With r2SCAN+rVV10, we obtain for 1T-TaSe2 (P-3m1) a volume of the unit cell of 66.80 Å³ and a number of formula units Z of 1. Calculations on tetragonal RuBiAsO (P4/nmm) with r²SCAN yield a volume of the unit cell of 140.6 Å³ and a number of formula units Z of 2. With PET-OMat-S (machine-learned potential), we obtain for Au3Cu3Ga2 (Pmmm) a volume of the unit cell (Z = 1) of 121.6 Å³. Calculations on tetragonal La3YSc4Sb4 (I4mm) with GGA-PBEsol yield a volume of the unit cell of 645.7 Å³ and a number of formula units Z of 2.